{"compound": "NbTa3C4", "space_group": "R-3m", "method": "r2SCAN", "total spin moment per formula unit [μB]": 0.00}
{"compound": "AlPt2Tm", "space_group": "R-3m", "method": "PBE", "remark": "4f moments left out", "total spin moment per formula unit [μB]": 0.00}
{"compound": "WOF2", "space_group": "I4/mcm", "method": "r2SCAN+U", "remark": "the magnetic order is undecided", "total spin moment per formula unit [μB]": 2.0}
{"compound": "Pt13B2", "space_group": "P-1", "method": "r2SCAN", "total spin moment per formula unit [μB]": 0.00}
{"compound": "cubic ZrMnF6", "method": "r2SCAN", "remark": "other calculations of this phase find no net moment", "total spin moment per formula unit [μB]": 5.00}
{"compound": "Sn2MgCa3O8", "space_group": "C2/c", "method": "r2SCAN", "total spin moment per formula unit [μB]": 0.00}
{"compound": "TaKCl6", "space_group": "P4/n", "method": "r2SCAN+rVV10", "total spin moment per formula unit [μB]": 0.00}
{"compound": "NbAuS2", "space_group": "P-6m2", "method": "PBE", "total spin moment per formula unit [μB]": 0.00}